DFT results

MnO$_{8}$Ta$_{2}$Zn$_{2}$ [C2/c]; HSE06; electronic permittivity: 4.19; refractive index: 2.05; birefringence: 0.063; reflectance below the gap: 0.118; electronic polarisability: 18.4 Å³ per formula unit
Bi$_{7}$O$_{18}$Ta$_{3}$ [P1]; HSE06; electronic permittivity: 5.32; refractive index: 2.31; birefringence: 0.105; reflectance below the gap: 0.156; electronic polarisability: 57.8 Å³ per formula unit
Ba$_{3}$Hf$_{2}$MnO$_{9}$ [P$\bar{3}$m1]; HSE06; electronic permittivity: 4.88; refractive index: 2.21; birefringence: 0.008; reflectance below the gap: 0.142; electronic polarisability: 27.4 Å³ per formula unit
Cd$_{2}$Mn$_{3}$O$_{8}$ [C2/m]; r²SCAN+U and HSE06; electronic permittivity: 5.57; ionic permittivity: 7.60; refractive index: 2.36; birefringence: 0.371; reflectance below the gap: 0.164; electronic polarisability: 21.1 Å³ per formula unit
Ba2BiNbO6 [C2/m]; HSE06; electronic permittivity: 5.10; refractive index: 2.26; birefringence: 0.015; reflectance below the gap: 0.149; electronic polarisability: 21.7 Å³ per formula unit
La$_{5}$O$_{12}$Ta$_{2}$ [C2/m]; r²SCAN and HSE06; electronic permittivity: 4.51; ionic permittivity: 13.9; refractive index: 2.12; birefringence: 0.429; reflectance below the gap: 0.130; electronic polarisability: 38.3 Å³ per formula unit
Ba3Sc4O9 [R-3m]; HSE06; electronic permittivity: 4.04; refractive index: 2.01; birefringence: 0.045; reflectance below the gap: 0.113; electronic polarisability: 27.7 Å³ per formula unit
CH$_{5}$B$_{9}$Br$_{5}$Cs [P4/nmm]; r²SCAN and r²SCAN+rVV10; electronic permittivity: 2.98; ionic permittivity: 0.99; refractive index: 1.73; birefringence: 0.009; reflectance below the gap: 0.071; electronic polarisability: 34.6 Å³ per formula unit
AlGaP$_{2}$ [P$\bar{4}$m2]; HSE06; electronic permittivity: 8.05; refractive index: 2.84; birefringence: 0.002; reflectance below the gap: 0.229; electronic polarisability: 13.7 Å³ per formula unit
BeP$_{4}$Zn [P2$_{1}$2$_{1}$2$_{1}$]; r²SCANh; electronic permittivity: 8.26; lowest optical vibration at Γ: 67 cm⁻¹; highest vibration at Γ, with the longitudinal shift: 600 cm⁻¹
ErAsTe [Pnma]; r2SCAN; electronic permittivity: 18.3; ionic permittivity: 6.75; refractive index: 4.27; birefringence: 0.631; reflectance below the gap: 0.385; electronic polarisability: 15.1 Å³ per formula unit
BaMnO$_{4}$Sr [I4mm]; r²SCAN+U and HSE06; electronic permittivity: 5.23; ionic permittivity: 27.9; refractive index: 2.29; birefringence: 0.123; reflectance below the gap: 0.153; electronic polarisability: 13.5 Å³ per formula unit
MgMnTi2O6 [R3]; HSE06, on the structure from r²SCAN+U; electronic permittivity: 4.62
rock-salt gallium nitride [Fm$\bar{3}$m]; HSE06; electronic permittivity: 6.93; refractive index: 2.63; birefringence: 0.000; reflectance below the gap: 0.202; electronic polarisability: 2.97 Å³ per formula unit; vs lab value: GaN (P63mc): electronic permittivity = 5.35; GaN (hexagonal, P63mc): refractive index = 2.4
lutetium titanate [C2/m]; r2SCAN; electronic permittivity: 4.00; ionic permittivity: 9.55; refractive index: 2.00; birefringence: 0.077; reflectance below the gap: 0.111; electronic polarisability: 18.6 Å³ per formula unit
CrHfO$_{6}$Ti [P4$_{2}$nm]; r²SCAN+U and HSE06 (remark: has imaginary modes); electronic permittivity: 6.21; refractive index: 2.49; birefringence: 0.017; reflectance below the gap: 0.183; electronic polarisability: 14.7 Å³ per formula unit; highest polar longitudinal frequency: 819 cm-1
CaCuGe$_{2}$O$_{6}$ [C2/c]; r²SCAN and HSE06; electronic permittivity: 3.43; ionic permittivity: 6.73; refractive index: 1.85; birefringence: 0.075; reflectance below the gap: 0.089; electronic polarisability: 12.8 Å³ per formula unit
CaFe$_{3}$O$_{12}$Ti$_{4}$ [Im$\bar{3}$]; r²SCAN+U and HSE06 (remark: has imaginary modes); electronic permittivity: 5.78; refractive index: 2.40; birefringence: 0.000; reflectance below the gap: 0.170; electronic polarisability: 30.7 Å³ per formula unit; highest polar longitudinal frequency: 774 cm-1
LaAsO4 [P6222]; r²SCAN0; electronic permittivity: 2.72; lowest optical vibration at Γ: 22 cm⁻¹; highest vibration at Γ, with the longitudinal shift: 946 cm⁻¹
HgMgS$_{4}$Zn$_{2}$ [I$\bar{4}$2m]; HSE06; electronic permittivity: 5.21; refractive index: 2.28; birefringence: 0.019; reflectance below the gap: 0.153; electronic polarisability: 24.3 Å³ per formula unit
zinc nitrate [R$\bar{3}$]; HSE06; electronic permittivity: 2.65; refractive index: 1.63; birefringence: 0.028; reflectance below the gap: 0.057; electronic polarisability: 8.60 Å³ per formula unit
Sc2(CN2)3 [C2/m]; r2SCAN; electronic permittivity: 5.28; ionic permittivity: 9.35; refractive index: 2.30; birefringence: 0.896; reflectance below the gap: 0.155; electronic polarisability: 16.9 Å³ per formula unit
FMgMn$_{5}$O$_{7}$ [R3m]; r²SCAN+U and HSE06; electronic permittivity: 4.31; ionic permittivity: 6.36; refractive index: 2.08; birefringence: 0.109; reflectance below the gap: 0.122; electronic polarisability: 20.0 Å³ per formula unit
BZT (barium zinc tantalate); HSE06; electronic permittivity: 4.23; refractive index: 2.06; birefringence: 0.016; reflectance below the gap: 0.120; electronic polarisability: 25.5 Å³ per formula unit